First-principles data

compound	symmetry	functional	result
AsHg2P2Pb2Sb	No. 5	HSE03	unit cell volume 478.7 Å³; number of formula units Z 2
CdHg6S2SeTe4	No. 8	Stillinger-Weber (force field)	unit cell volume (Z = 2) 844.0 Å³; volume per atom 30.14 Å³